PBE predicts that orthorhombic germanium selenide has an E_form of -0.2 eV atom⁻¹. In experiments on GeSe (Pnma), the formation enthalpy is -50.3 kJ/mol (298.15 K, fluorine combustion calorimetry). r2SCAN+rVV10 gives triclinic Cd13Sb10 (P-1, #2) (gap: HSE06, wavelength: 589, thickness: 500) a calculated Kane parameter Ep for the transition across the lowest direct bandgap of 0.76 eV.